MgTi$_3$N (space group Pm$\bar{3}$m, #221)
functional: PBEsol+DMFT
electronic specific-heat coefficient γ: 8.945 mJ/(mol K²)

Cu$_3$AsS$_4$ (space group P$\bar{4}$3m, #215)
functional: r²SCAN
S$_{vib}$ at 50 K: 28.0 J/(mol K)
S$_{vib}$ at 100 K: 84.0 J/(mol K)
S$_{vib}$ at 200 K: 182.4 J/(mol K)
S$_{vib}$ at 298 K: 252.0 J/(mol K)
S$_{vib}$ at 600 K: 385.6 J/(mol K)
S$_{vib}$ at 1000 K: 486.4 J/(mol K)
lab value: Cu3AsS4 (enargite, Pmn21): standard entropy 257.6 J/(mol K) (298.15 K)

BaRh$_2$In$_2$ (space group P4/nmm, #129)
functional: r²SCAN
energy above the hull (EAH): 28 meV atom⁻¹
crystal binding energy relative to isolated atoms: 4.04 eV per atom
electronic DOS g(E$_F$): 0.45 per eV per atom
bare electronic specific heat coefficient γ: 5.30 mJ/(mol K²)
density: 8.05 g cm⁻³

Sc$_2$CoP (space group Amm2, #38)
functional: PBEsol+DMFT
electronic specific-heat coefficient γ: 10.600 mJ/(mol K²)

pyrochlore Ca$_2$Ru$_2$O$_7$
functional: r²SCAN
constant-volume heat capacity at 50 K: 25 J/(mol K)
constant-volume heat capacity at 100 K: 85 J/(mol K)
constant-volume heat capacity at 200 K: 170 J/(mol K)
constant-volume heat capacity at 298 K: 213 J/(mol K)
constant-volume heat capacity at 600 K: 256 J/(mol K)
constant-volume heat capacity at 1000 K: 267 J/(mol K)

Rb4Ce3HfSe8 (space group R-3m)
functional: r²SCAN+rVV10
energy above the hull (EAH): 46 meV atom⁻¹
crystal binding energy relative to isolated atoms: 4.64 eV per atom
electronic DOS g(E$_F$): 0.48 per eV per atom
bare electronic specific heat coefficient γ: 18.2 mJ/(mol K²)
density: 5.24 g cm⁻³
formation enthalpy with spin-orbit coupling: -1.844 eV per atom

Sr$_2$Pt$_4$AgGe$_3$ (space group P$\bar{4}$m2, #115)
functional: r²SCAN
energy above the hull (EAH): 40 meV atom⁻¹
crystal binding energy relative to isolated atoms: 4.83 eV per atom
electronic DOS g(E$_F$): 0.45 per eV per atom
bare electronic specific heat coefficient γ: 10.6 mJ/(mol K²)
density: 10.59 g cm⁻³
formation enthalpy with spin-orbit coupling: -0.717 eV per atom

LaRhSiN (space group P4/nmm, #129)
functional: PBEsol+DMFT
electronic specific-heat coefficient γ: 2.964 mJ/(mol K²)

Pt$_2$PdSi$_2$ (space group P4/mbm, #127)
functional: PBEsol+DMFT
electronic specific-heat coefficient γ: 1.580 mJ/(mol K²)

AuIn2 (space group Fm-3m)
functional: PBEsol + SOC
superconducting gap parameter Δ: 0.018 meV
London length λ$_L$: 33 nm
coherence length in the superconducting state: 9600 nm
phonon-enhanced Sommerfeld coefficient: 3.5 mJ/(K² mol of formula units)
total DOS at the Fermi level (both spins): 0.35 per eV per atom
Drude plasma frequency: 7.1 eV
lab value: Sommerfeld coefficient 3.15 mJ/(mol K²)

Ca$_6$Mg$_3$In (space group P2$_1$/m, #11)
functional: r²SCAN
energy above the hull (EAH): 52 meV atom⁻¹
crystal binding energy relative to isolated atoms: 2.17 eV per atom
electronic DOS g(E$_F$): 0.71 per eV per atom
bare electronic specific heat coefficient γ: 16.8 mJ/(mol K²)
density: 2.19 g cm⁻³

La5Au2O2 (space group Fmmm)
functional: r²SCAN+rVV10
energy above the hull (EAH): 39 meV atom⁻¹
crystal binding energy relative to isolated atoms: 5.58 eV per atom
electronic DOS g(E$_F$): 0.57 per eV per atom
bare electronic specific heat coefficient γ: 12.06 mJ/(mol K²)
density: 7.87 g cm⁻³
formation enthalpy with spin-orbit coupling: -1.765 eV per atom